Simulation summary

* NaCu4Sb2 (sodium copper antimonide) in R-3m, rhombohedral: r²SCAN cell volume V (hexagonal axes, Z = 3) 395.9 Å³
* Na6ZnSe4 (sodium zinc selenide) in P63mc, hexagonal: PET-OMat-S (machine-learned potential) cell volume V 552.4 Å³, number of atoms in the cell 22, volume per atom 25.11 Å³
* GaAl3P2Sb2 in Amm2, orthorhombic: GGA-PBEsol cell volume V 390.1 Å³, number of atoms in the cell 16
* Ti-In-Ga compound Ti5InGa3 in P63/mcm, hexagonal: r²SCAN cell volume V 298.4 Å³, number of formula units Z 2
* β-mercuric sulfide: GGA-PBE cell volume V (Z = 4) 216.6 Å³
* Tl3ThF7 (thallium thorium fluoride) in Cm, monoclinic: r²SCAN cell volume V (22 atoms) 458.3 Å³, volume per atom 20.83 Å³
* Nb4RuRh3Ge4 (niobium ruthenium rhodium germanide) in P-43m, cubic: r²SCAN cell volume V (12 atoms) 210.4 Å³
* VCoB2 (vanadium cobalt boride) in Pnma, orthorhombic: r²SCAN cell volume V 135.8 Å³, number of formula units Z 4
* CoWP (cobalt tungsten phosphide) in Pnma, orthorhombic: GGA-PBE cell volume V 147.0 Å³, number of formula units Z 4, volume per atom 12.25 Å³
* GeW2S6 in C2, monoclinic: r²SCAN+rVV10 cell volume V 2181 Å³, number of atoms in the cell 108
* Ti2InSi in P4/mmm: r²SCAN cell volume V 66.56 Å³, number of atoms in the cell 4
* Pr-Fe-Sn compound Pr4FeSn8 in Pmm2, orthorhombic: r²SCAN cell volume V (Z = 1) 356.2 Å³
* Ge7C in Amm2, orthorhombic: PET-OMat-S (machine-learned potential) cell volume V 330.9 Å³, number of atoms in the cell 16
* manganese(II) titanate-II: r²SCAN cell volume V (hexagonal axes) 319.5 Å³, number of atoms in the cell 30, volume per atom 10.65 Å³
* Ba3AgTaO6 (barium silver tantalum oxide) in R-3c, rhombohedral: r²SCAN cell volume V (hexagonal axes) 1108 Å³, number of formula units Z 6
* YAuRu2O6 (yttrium gold ruthenium oxide) in P1, triclinic: r²SCAN cell volume V (80 atoms) 1041 Å³, volume per atom 13.01 Å³